DFT results

* Ti2ZrHfO8 (P422): PBEsol+U volume of the unit cell (12 atoms) 125.0 Å³, volume per atom 10.42 Å³
* BaSiP2 (I-42d): r2SCAN volume of the conventional unit cell 395.0 Å³, number of formula units Z 4
* SnGeTi4O12 (C2): SevenNet-0 (machine-learned potential) cell volume (36 atoms) 681.5 Å³, volume per atom 18.93 Å³
* B2 CuSc (Pm-3m): optB88-vdW unit cell volume (Z = 1) 34.03 Å³
* Ruddlesden-Popper TiSr2O4: PBEsol unit-cell volume (14 atoms) 188.1 Å³
* Ni5Ge (C2/m): PBEsol cell volume 128.9 Å³, number of formula units Z 2
* Na2TaNbO6 (P4/mmm): PET-OMat-S (machine-learned potential) unit-cell volume 127.3 Å³, number of atoms in the cell 10, volume per atom 12.73 Å³
* Nb3S (Pm-3n): PBEsol conventional cell volume 125.4 Å³, number of formula units Z 2
* TaB2 (I41/amd): r2SCAN conventional cell volume (Z = 4) 109.2 Å³, volume per atom 9.101 Å³
* Pb5S2I6 (C2/m): LAK unit cell volume (26 atoms) 1035 Å³
* BaCaHf2O6 (Fm-3m): PBE cell volume V 572.6 Å³, number of formula units Z 4
* Zn2TeS (I-42d): r2SCAN unit cell volume (16 atoms) 379.4 Å³
* Pd5Se4 (P42/m): r2SCAN unit cell volume 346.3 Å³, number of atoms in the cell 18
* Mn3Al3SiGe2 (Aem2): MACE-MPA-0 (machine-learned potential) unit cell volume 454.1 Å³, number of formula units Z 4
* Co8Ru4W2AlNb (I4mm): PBEsol unit cell volume 388.2 Å³, number of atoms in the cell 32, volume per atom 12.13 Å³
* Ca11Au4Sn9 (Cmmm): r2SCAN cell volume V (Z = 2) 1264 Å³
* TiSc2BaO6 (Imm2): PBEsol cell volume V (20 atoms) 251.4 Å³, volume per atom 12.57 Å³
* LaPO4 (P6422): r2SCAN unit-cell volume (Z = 3) 293.2 Å³
* ReRh2 (Immm): WC cell volume V 83.46 Å³, number of atoms in the cell 6
* RbSbSe2 (P-1): r2SCAN+rVV10 cell volume V (8 atoms) 281.1 Å³
* RuMnLiBr6 (P312): r2SCAN+U+rVV10 volume of the conventional unit cell 225.5 Å³, number of atoms in the cell 9
* HgCd2Mg3Se6 (P3m1): LDA volume of the conventional unit cell (12 atoms) 322.5 Å³, volume per atom 26.88 Å³
* ReWS3Se (P3m1): PBE+D3(BJ) unit cell volume (6 atoms) 106.1 Å³
* D022 VPt3 (I4/mmm): MS2 cell volume (8 atoms) 115.4 Å³, volume per atom 14.43 Å³
* ZrPbO3 (P4mm): PET-OMAD-S (machine-learned potential) cell volume V (Z = 1) 71.94 Å³
* Sc2Zr2B5C (P-3m1): r2SCAN unit cell volume (20 atoms) 231.0 Å³
* Sn3CSi8 (C222): PET-OMat-S (machine-learned potential) conventional cell volume (Z = 2) 512.8 Å³
* In2SeS (P3m1): PET-MAD-S 1.6+D3(BJ) (machine-learned potential) cell volume V 221.6 Å³, number of atoms in the cell 8, volume per atom 27.70 Å³
* Br5AsF6 (C2/c): r2SCAN+rVV10 unit-cell volume 1182 Å³, number of formula units Z 4, volume per atom 24.63 Å³
* GaY2N3 (C2/c): r2SCAN unit-cell volume 650.9 Å³, number of formula units Z 8, volume per atom 13.56 Å³
* Zn2Mg2S3Se (Amm2): PBE volume of the conventional unit cell 359.5 Å³, number of formula units Z 2
* PuGe3 (Pm-3m): PBEsol (remark: not the ground state) volume of the conventional unit cell (Z = 1) 73.39 Å³, volume per atom 18.35 Å³